r²SCAN gives the (10-12) face of molybdenum dinitride in P6<sub>3</sub>/mmc (MoN<sub>2</sub>-terminated, with MoN<sub>2</sub> beneath) an outward relaxation of surface Mo atoms relative to the slab center of -0.15 Å.
r²SCAN predicts that the (110) face of copper indium disulfide in Pna2<sub>1</sub> (CuS-terminated, with S beneath) has an outward relaxation of surface Cu atoms relative to the slab center of -0.66 Å and an outward relaxation of surface S atoms relative to the slab center of 0.33 Å.